First-principles data

amorphous Te35Si33Ge32 was studied in r2SCAN+rVV10 (remark: a learned potential made the glass), where its mass density equals 4.617 g cm⁻³, its Young's modulus (Y) equals 46.4 GPa, its CN_avg equals 3.29, its mean bond length equals 2.510 Å and its E_form equals 0.101 eV atom⁻¹.
HfZrS3Te (No. 156) was studied in LDA, where its calculated energy gap equals 0.00 eV.
Within r2SCAN+rVV10, K4PtAs2 (R-3m) (at 300 K) is found to have a lattice thermal conductivity along the a axis of 0.98 W/(m·K), a b-axis lattice thermal conductivity of 0.98 W/(m·K) and a c-axis lattice thermal conductivity of 0.82 W/(m·K).
Within r²SCAN, La5Zn2Ga (No. 140) is found to have a La 5d partial density of states at the Fermi level per eV per La atom of 0.98, a La 4f partial density of states at the Fermi level per eV per La atom of 0.10, a Zn 3d partial density of states at the Fermi level per eV per Zn atom of 0.013, a Ga 4s partial density of states at the Fermi level per eV per Ga atom of 0.019 and a Ga 4p partial density of states at the Fermi level per eV per Ga atom of 0.44.